Computed values

baddeleyite-type HfO2, (Sr_{Hf} + Sr_{Hf}) complex
functional: DFT-HSE06
binding energy (positive if they attract) (Fermi level at mid-gap): -0.69 eV
binding energy (positive if they attract) (Fermi level at the conduction band's bottom): -0.69 eV

alpha-quartz SiO2, (Hf_{Si} + Na_{i}) complex
functional: PBE0
binding energy (positive if they attract) (Hf_Si(0) + Na_i(+1) → Hf_Si–Na_i(+1)): 0.21 eV